DFT-r2SCAN predicts that InCu2Sb [P-6m2] has a basal-plane ρλ of 10.66 10⁻¹⁶ Ω m² and a (ρλ)_c of 15.24 10⁻¹⁶ Ω m².
DFT-r2SCAN gives WHf2CN2 [P3m1] a basal-plane ρλ of 8.890 10⁻¹⁶ Ω m², a (ρλ)_c of 52.91 10⁻¹⁶ Ω m², a Poisson's ratio (Voigt–Reuss–Hill average) of 0.242, a longitudinal wave speed c_L in a polycrystal of 6.105 km/s, a polycrystalline shear wave velocity of 3.562 km/s and a Debye temperature from elastic constants of 522.4 K.
DFT-PBEsol predicts that hcp zinc metal has a basal-plane ρλ of 11.48 10⁻¹⁶ Ω m² and a (ρλ)_c of 6.934 10⁻¹⁶ Ω m².
DFT-PBEsol predicts that tetragonal hafnium(II) hydride (+0.8% (001) biaxial strain) has a basal-plane ρλ of 19.56 10⁻¹⁶ Ω m², a (ρλ)_c of 18.34 10⁻¹⁶ Ω m², an elastic strain energy of 0.701 meV/atom and an avg. in-plane stress (+ = tension) of 1.622 GPa.
DFT-PBEsol predicts that IrRu [P-3m1] has a basal-plane ρλ of 4.919 10⁻¹⁶ Ω m² and a (ρλ)_c of 5.748 10⁻¹⁶ Ω m².
DFT-r2SCAN gives InAuPdAg [P3m1] a basal-plane ρλ of 13.31 10⁻¹⁶ Ω m² and a (ρλ)_c of 13.64 10⁻¹⁶ Ω m².
DFT-r2SCAN gives fcc copper (-1.5% (001) biaxial strain) a basal-plane ρλ of 6.540 10⁻¹⁶ Ω m², a (ρλ)_c of 6.435 10⁻¹⁶ Ω m², an elastic strain energy of 3.083 meV/atom and an avg. in-plane stress (+ = tension) of -2.847 GPa.
DFT-r2SCAN predicts that body-centered cubic vanadium metal (+0.5% (001) biaxial strain) has a basal-plane ρλ of 3.578 10⁻¹⁶ Ω m², a (ρλ)_c of 3.524 10⁻¹⁶ Ω m², an elastic strain energy of 0.476 meV/atom and an avg. in-plane stress (+ = tension) of 1.240 GPa.